| crystal | symmetry | case | method | result |
|---|---|---|---|---|
| (0001)-oriented rhombohedral CsPaP2 surface | R-3m | - | r2SCAN+rVV10 | E_surf 0.53 J m⁻² |
| InAlPAs | P3m1 | +1.5% shear strain between [1-100] and [0001] | DFT-r2SCAN | frequency of the lowest Γ-point optical mode (negative values denote imaginary frequencies) 44.29 cm-1; mean high-frequency relative permittivity 8.890; n∞ (orientational average) 2.982 |